At the r2SCAN with HSE06 band edges level, Pt on InAlAs2(110) (remark: this method failed a lab check: a barrier's change between two contacts on one III–V crystal; this method failed a lab check: a barrier's change between two nitrides or other such compounds on Si or Ge) shows a hole injection barrier of 0.76 eV.
According to r2SCAN meta-GGA, Au3Al (I4/mcm, tetragonal) (remark: doubtful: it includes the strain energy of another functional's geometry) has a formation enthalpy of -0.2 eV/atom.
At the r2SCAN+rVV10 level, C11H13ClN2O5S (P-1, triclinic) shows an electron m* at 3° relative to the a axis of 6.0 mₑ and an effective electron mass at 10° to the b* axis of 34 mₑ.
At the r2SCAN+U level, PbV6O11 (Cc, monoclinic) shows a 2p-projected electron count per O site in the occupied bands of 5.0 and an occupied O 2p band centre relative to the VBM of -4.58 eV.
At the optPBE-vdW level, ordered Hg0.5Cd0.5Se0.25Te0.75 (Fmm2, orthorhombic) shows a lowest zone-center optical phonon frequency (negative if imaginary) of 17.14 cm⁻¹.
At the r2SCAN+rVV10 level, Hg3Tl6SeS2 (C2/m) shows a normalized first moment of the occupied Se 4p projected density of states about EF of -2.71 eV, a 3p-projected electron count per S site in the occupied bands of 4.5 and a normalized first moment of the occupied S 3p projected density of states about EF of -2.96 eV.
At the r2SCAN with HSE06 band edges level, a ZrCr2/Ge(111) Schottky junction (remark: this method failed its lab check) shows an electron injection barrier of 0.42 eV and a hole injection barrier of 0.23 eV.
According to MACE-MPA-0 (machine-learned potential), Ca2Ir3Sn (R-3m, rhombohedral) (remark: without LO-TO splitting) has a highest-frequency Γ mode without LO–TO splitting of 217 cm⁻¹.